Pt5Ni4, (001)-oriented film, approximately 8 Å thick, {210} in cubic notation, with copper replacing the outermost nickel
functional: PBEsol+DMFT
Sommerfeld coefficient γ: 46.692 mJ/(mol K²)

Y3Rh2Au3 (space group P-62m, no. 189)
functional: PBEsol+DMFT
Sommerfeld coefficient γ: 8.680 mJ/(mol K²)

AlB2-type chromium diboride (CrB2), (0001) plane strained biaxially by +1.5%
functional: PBEsol+DMFT
Sommerfeld coefficient γ: 11.532 mJ/(mol K²)
measured: unstrained CrB2 (P6/mmm): Sommerfeld coefficient 13.59 mJ/(mol K²)

NbAl6 (space group C2/m, no. 12)
functional: PBEsol+DMFT
Sommerfeld coefficient γ: 8.211 mJ/(mol K²)